First-principles data

Within PBEsol+DMFT, Os2Rh5Cu (I4/mmm) (using the Fe2Rh5Cu cell parameters) is found to have an electronic heat capacity coefficient γ of 23.664 mJ/(mol K²).

Cr3N2 (R-3m) (-1.6% uniaxial strain along [1-100]) was studied in PBEsol+DMFT, where its electronic heat capacity coefficient γ equals 12.715 mJ/(mol K²).

Within PBEsol+DMFT, CoCu8 (I4/mmm) is found to have an electronic heat capacity coefficient γ of 49.815 mJ/(mol K²).

Within PBEsol+DMFT, VRuPt2 (P4/mmm) is found to have an electronic heat capacity coefficient γ of 14.540 mJ/(mol K²).